First-principles data

Formula	Space group	System	Functional	Remark	Result	lab value
MnFeO3	P21/m, No. 11	at 8 GPa	DFT-r2SCAN	-	lattice parameter along the a axis 5.179 Å; length of lattice vector b 2.866 Å; c-axis length 6.648 Å; mass per unit volume 5.430 g cm⁻³; mean nearest-neighbour distance 1.903 Å; shortest O nearest-neighbour distance 1.862 Å	MnFeO3 (bixbyite, Ia-3) at ambient pressure: density 5.032 g/cm³ (X-ray)
BaLa2Ta2N6	I4/mmm	-	DFT-r2SCAN	-	interband absorption edge 1.10 eV; solar absorptance of an opaque sample 71 %; visible light transmission (VLT) through a 10 nm film 63 %; width of the photon-energy range with hyperbolic dispersion 0.00 eV; mean ε2 over 800–2500 nm (interband only, no Drude term) 1.5	-
B2 MgY	-	(111) face, terminated by a half layer of Mg over Y	DFT-r2SCAN	-	specific surface energy 1.17 J m-2	-
SnAlSr2Te5	Cmc21, No. 36	-	r²SCAN+rVV10	-	occupation n_3p per Al atom 1.9; occupation n_5s per Sn atom 1.7; tin 5s band centre (filled states only, Fermi level at zero) -6.46 eV; occupation n_5p per Sn atom 2.1; occupation n_5s per Te atom 1.8; tellurium 5s band centre (filled states only, Fermi level at zero) -10.93 eV	-
MoSeF7	P1	-	r²SCAN+U+rVV10	-	mass per unit volume 3.91 g cm⁻³; E_hull (compound itself excluded from the hull) 10 meV per atom	-
Ca2Pd5Zn2In	P4/mbm	-	DFT-r2SCAN	-	width of the photon-energy range with hyperbolic dispersion 0.00 eV; mean ε2 over 800–2500 nm (interband only, no Drude term) 36	-
Sn3Ba5	I4/mcm, No. 140	-	r²SCAN with spin–orbit coupling	The undoped crystal's own electrons and holes change the coefficient by 10 μV/K or more up to 10²⁰ per cm³ at 300 K, up to 10²⁰ at 600 K and up to 10²¹ at 900 K, and the second set's often at heavier doping and lower temperature too. Those values hang on the overlap, and on giving electrons and holes the same relaxation time. r2SCAN can close a real gap. HSE06 gives these bands no gap	thermopower of the undoped material at room temperature assuming DOS-proportional scattering 60 μV/K; thermopower of the undoped material at 600 K assuming DOS-proportional scattering 70 μV/K; thermopower of the undoped material at 900 K assuming DOS-proportional scattering 59 μV/K	-
Co2Fe0.5V0.5Al	Fm-3m, No. 225	disordered solid solution	DFT-r2SCAN	-	mean absolute spin magnetic moment within Co atomic spheres 1.21 μ_B; mean absolute spin magnetic moment within Fe atomic spheres 3.04 μ_B; mean absolute spin magnetic moment within V atomic spheres 0.13 μ_B; mean absolute spin magnetic moment within Al atomic spheres 0.05 μ_B	-